{"compound": "V4N", "space_group": "Pm-3m", "method": "DFT-HSE06", "unit cell volume [Å³]": 58.35, "number of atoms in the cell": 5}
{"compound": "Cs2CrS2F4", "space_group": "C2/m", "method": "r2SCAN+rVV10", "unit cell volume (Z = 4) [Å³]": 830.9}
{"compound": "CaGa2Te2S2", "space_group": "R-3m", "method": "HSE06+D3", "cell volume (hexagonal axes) [Å³]": 562.6, "number of atoms in the cell": 21}
{"compound": "MoPtS4 (molybdenum platinum sulfide)", "space_group": "P-6m2", "method": "PBE+D3(BJ)", "unit-cell volume [Å³]": 107.3, "number of atoms in the cell": 6, "volume per atom [Å³]": 17.88}
{"compound": "BiPtSbO6", "space_group": "P-31c", "method": "DFT-r2SCAN", "unit cell volume [Å³]": 240.3, "number of atoms in the cell": 18}
{"compound": "K2NaIrH6 (potassium sodium iridium hydride)", "space_group": "Fm-3m", "method": "DFT-r2SCAN", "cell volume [Å³]": 516.0, "number of formula units Z": 4}
{"compound": "SrPdMnSiGe", "space_group": "C2", "method": "DFT-HSE06", "remark": "doubtful", "cell volume V [Å³]": 196.3, "number of formula units Z": 2}
{"compound": "CsCl-type InLa", "space_group": "Pm-3m", "method": "DFT-PBEsol", "cell volume V (Z = 1) [Å³]": 59.01}
{"compound": "In5Ga2As7", "space_group": "I-4m2", "method": "DFT-PBEsol", "volume of the unit cell (28 atoms) [Å³]": 743.6, "volume per atom [Å³]": 26.56}
{"compound": "ordered NaAl0.5Ga0.5Se2", "space_group": "I-42m", "method": "TM", "volume of the conventional unit cell [Å³]": 353.2, "number of atoms in the cell": 16}
{"compound": "WTi3C4 (tungsten titanium carbide)", "space_group": "C2/m", "method": "SevenNet-l3i5 (machine-learned potential)", "conventional cell volume (Z = 2) [Å³]": 164.3, "volume per atom [Å³]": 10.27}
{"compound": "cubic BaZrO3", "space_group": "Pm-3m", "method": "SevenNet-0 (machine-learned potential)", "volume of the unit cell (5 atoms) [Å³]": 77.02}
{"compound": "ScZrBi2", "space_group": "P-6m2", "method": "r2SCAN+rVV10", "volume of the conventional unit cell [Å³]": 214.4, "number of atoms in the cell": 8}
{"compound": "Au3Pd", "space_group": "Pmmn", "method": "DFT-PBE", "volume of the unit cell (Z = 2) [Å³]": 138.0}
{"compound": "Pr5P4S", "space_group": "Immm", "method": "PET-OMat-S (machine-learned potential)", "unit-cell volume (20 atoms) [Å³]": 519.1}
{"compound": "Zr6CdAg intermetallic", "space_group": "Pm-3", "method": "DFT-r2SCAN", "volume of the conventional unit cell (Z = 1) [Å³]": 173.7}